Crystal	Space group	Functional	Isochoric molar heat capacity at 50 K [J/(mol K)]	Isochoric molar heat capacity at 100 K [J/(mol K)]	Isochoric molar heat capacity at 200 K [J/(mol K)]	Isochoric molar heat capacity at 298 K [J/(mol K)]	Isochoric molar heat capacity at 600 K [J/(mol K)]	Isochoric molar heat capacity at 1000 K [J/(mol K)]
Cd2OS	Cmc21	r²SCAN	32.4	56.8	80.8	89.6	97.2	98.8
PN2H	P212121	r²SCAN	3.2	11.6	31.2	46.4	72.0	84.8
BiSc6O12	R-3	r²SCAN	44	141	296	374	445	464
K2Na(CO3)(HCO3)·2H2O	Pnma, #62	r2SCAN+rVV10	68	146	212	254	335	383
La2BaF8	C2/m, #12	r²SCAN	62	141	220	248	267	272
Ir3RuO8	Immm, #71	r²SCAN	19	67	151	205	269	288
Ce(SO4)2·4H2O	Fddd, #70	r2SCAN+rVV10	60	133	237	310	423	483
KCr3(SO4)2(OH)6	R-3m	r2SCAN+U	44	135	281	377	515	572